According to an optimally tuned hybrid with spin-orbit coupling, Ba2PbSi2O10S in Pnma has a theoretical E_g of 6.33 eV. At the DFT (r2SCAN) level, KSbB2O6 in Cc shows a high-frequency edge of the phonon DOS of 1507 cm⁻¹, a highest zone-center longitudinal optical phonon frequency of 1499 cm⁻¹, an average phonon frequency of 526 cm⁻¹, an equivalent Debye temperature for the first phonon frequency moment of 1010 K, a largest gap in the phonon spectrum of 153 cm⁻¹ and a zero-point energy of 97.9 meV per atom. According to PBEsol+DMFT, AuFe2WN in P4/mmm (lattice parameters set to CrFe2AuN values) has a long-time d-shell moment in the paramagnet (maximum over sites) of 1.130 Bohr magnetons, a max. d-shell μ_inst of 2.055 Bohr magnetons and a mass enhancement m*/m of 2.512. At the DD-RSH-CAM level, silicon(IV) oxide (SiO2) in P2_1/c (-2.25% equibiaxial strain in (100)) shows a theoretical E_g of 10.95 eV. When unstrained SiO2 (phase not stated) is measured, the band gap is 9.0 eV (indirect). At the DFT (r2SCAN) level, Ir6Cr5Mo in Immm shows a V/N of 13.8 Å³/atom. At the r2SCAN+U level, Tl2Cu(SO4)2·6H2O in P21/c shows a principal EFG component V_zz at the S site of -0.82 ×10²¹ V/m², a quadrupole asymmetry parameter for sulfur of 0.87, a S NQCC (absolute value) of 1.37 MHz and a highest-frequency S NQR line of 0.769 MHz. At the DFT (r2SCAN) level, NbSiC2 in Pmn21 shows a formation energy from the elements of 0.01 eV per atom. According to r2SCAN+U, Sr2CoReO6 in R-3 has a vibrational free energy at 50 K of 54 meV per atom, a vibrational free energy at 100 K of 52 meV per atom, a vibrational free energy at 200 K of 39 meV per atom, a vibrational free energy at 298 K of 18 meV per atom, a vibrational free energy at 600 K of -85 meV per atom and a vibrational free energy at 1000 K of -279 meV per atom. At the DFT (r2SCAN) level, MgSrGe in P-62m shows a Mg NQCC (absolute value) of 3.77 MHz and a highest-frequency Mg NQR line of 1.01 MHz. According to HSE06 + SOC, positive charge carriers (holes) in BeZnTe2 in Pmn2_1 has a maximum power factor divided by relaxation time at 300 K with a Seebeck coefficient magnitude of at least 100 μV/K of 5.3 ×10¹⁰ W/(m K² s). At the r2SCAN+rVV10 level, the trigonal La2O2Se (0001)/monoclinic MgMoO4 (110) interface shows a work of interfacial separation of 0.85 J/m^2, a minimum atom–atom distance between film and substrate of 2.03 Å and an interface dipole potential of -0.61 eV. According to DFT (r2SCAN), Ga2CuNi3 in P4/mmm has a real part of the dielectric constant at a wavelength of 633 nm of -6.3 and an imaginary relative permittivity (2nk) at 633 nm of 14.